[G0W0 from HSE06] Na₃Cu₂FeO₆ (C2/m): minimum spin-conserving direct band gap (HSE06+G0W0) = 3.03 eV, HSE06+G0W0 band gap = 2.55 eV, exchange splitting of the valence band maximum from G0W0 on top of HSE06 = 0.43 eV